DFT results

Task: estimate the r2SCAN result for KAg4Hg3F12 (Im-3, cubic).
Answer: local magnetic moment on Ag 0.17 μ_B